r2SCAN+rVV10 predicts that AlTeBr7 in Pc has a unit cell volume of 644.8 Å³, a number of formula units Z of 2 and a volume per atom of 35.82 Å³.
revPBE+D3 predicts that Ba2ZnV2O8 in P21/c has a unit cell volume (52 atoms) of 796.1 Å³.
PBEsol predicts that NiPd4In in Cmmm, #65 has a cell volume (12 atoms) of 175.1 Å³ and a volume per atom of 14.59 Å³.
r2SCAN+rVV10 predicts that alpha-Cs2CdI4 in P21/m has a cell volume V of 663.5 Å³ and a number of formula units Z of 2.
PBEsol predicts that Ni3Cu4 in C2/m, #12 has a unit cell volume of 155.3 Å³, a number of atoms in the cell of 14 and a volume per atom of 11.09 Å³.
PBEsol gives CdIn2HfO6 in P-6m2, #187 a unit cell volume of 137.7 Å³ and a number of formula units Z of 1.
r²SCAN gives In6P3NSb2 in P3m1 a cell volume V of 322.3 Å³ and a number of formula units Z of 1.
MACE-MPA-0 (machine-learned potential) predicts that CaLiNiP2 in I-4m2 has a unit cell volume (Z = 2) of 153.0 Å³ and a volume per atom of 15.30 Å³.
r²SCAN gives Bi2ClF5 in Immm a unit-cell volume (Z = 2) of 254.6 Å³.
r²SCAN gives YGe2NbO8 in I-4, #82 a unit cell volume (Z = 2) of 254.7 Å³.
LDA predicts that Ga2InSb2 in P-3m1, #164 has a volume of the unit cell of 127.8 Å³ and a number of formula units Z of 1.
r²SCAN predicts that ScPd4CuGa2 in P4/mmm, #123 has a cell volume (8 atoms) of 118.3 Å³ and a volume per atom of 14.79 Å³.